First-principles data

crystal & space group & functional & volume per atom [Å³/atom] \\
\hline
RbSbF6 & Cmcm & GGA-PBE & 30.7 \\
tetragonal Tl$_5$Te$_2$I & I4/mcm & r2SCAN+rVV10 & 34.6 \\
Hg2SnF6 & P-1 & r²SCAN & 16.6 \\
RbLi3TiO4 & P-1 & r²SCAN & 12.8 \\
monoclinic CsPbLuF$_6$ & C2/m & GGA-PBE & 16.6 \\
TlH3S2 & Pmma & r2SCAN+rVV10 & 20.4 \\
half-Heusler HfNiSi & - & GGA-PBEsol & 15.6 \\
SnZnS2 & P-4m2 & GGA-PBEsol & 25.0 \\